Simulation summary

Crystal; Space group; Case; Theory; Result
Sc2AgGa; Fm-3m; (211) surface; r2SCAN; electron work function 3.62 eV
ScInTe3 (scandium indium telluride); Cmc2_1; Te antisite on the In site, at the chemical potential limit most favorable to the defect; r²SCAN+rVV10 with HSE06 band edges; "E_f(q = +1, EF = E_VBM) 0.74 eV; E_f(q = 0, EF = E_VBM) 1.16 eV; E_f(q = -1, EF = E_VBM) 1.75 eV"
zircon-type YAsO4; I41/amd; -; r2SCAN; "mean Bader basin volume V_Bader of Y 11.9 Å^3; mean Bader basin volume V_Bader of As 7.6 Å^3; mean Bader basin volume V_Bader of O 14.8 Å^3"
MgZr6Zn; P4/mmm; -; r2SCAN; "lightness (L*) 80; redness (a*) 2; yellowness (b*) 6; CIELAB chroma C* 6"